Simulation summary

| Formula | Symmetry | Theory | Remark | Result |
|---|---|---|---|---|
| TaB2(10-11) on top of CaF2(110) | - | r2SCAN+rVV10 | this method failed a lab check: work of separation | separation work 0.70 J/m^2 |
| La4CO3 | #13 | r2SCAN | - | formation enthalpy -2.40 eV atom⁻¹ |